Simulation summary

[r2SCAN+rVV10] a-Ti₀.₅₇La₀.₃₁Al₀.₁₂O₁.₇₈ (remark: a learned potential made the glass): harmonic heat capacity (100 K) = 0.204 J/(g K), harmonic heat capacity (150 K) = 0.313 J/(g K), harmonic heat capacity (200 K) = 0.397 J/(g K), harmonic heat capacity (250 K) = 0.461 J/(g K), harmonic heat capacity (300 K) = 0.508 J/(g K), harmonic heat capacity (400 K) = 0.568 J/(g K)
[r2SCAN+rVV10] a-Bi₀.₆₃Nb₀.₂₅Al₀.₁₂O₁.₇₅ (remark: a learned potential made the glass): harmonic heat capacity (500 K) = 0.334 J/(g K), harmonic heat capacity (600 K) = 0.344 J/(g K)
[r2SCAN+rVV10] amorphous Ta54Ti36Si10 oxide (remark: a learned potential made the glass): harmonic heat capacity (500 K) = 0.459 J/(g K), harmonic heat capacity (600 K) = 0.478 J/(g K)
[r2SCAN+rVV10] amorphous In41Sn32Zn27 oxide (remark: a learned potential made the glass): harmonic heat capacity (100 K) = 0.174 J/(g K), harmonic heat capacity (150 K) = 0.252 J/(g K), harmonic heat capacity (200 K) = 0.313 J/(g K), harmonic heat capacity (250 K) = 0.357 J/(g K), harmonic heat capacity (300 K) = 0.388 J/(g K), harmonic heat capacity (400 K) = 0.427 J/(g K)